{"formula": "ZnHgCdTe3", "sg": "Imm2", "case": "+3% biaxial strain in the (001) plane", "xc": "GLLB-SC", "m_h* (harmonic average over directions) [m_e]": 0.112}
{"formula": "MoSeTe", "sg": "Pm", "case": "sheet, 1 layer", "xc": "PBE+D3(BJ)", "energy of cleavage [J/m²]": 0.55}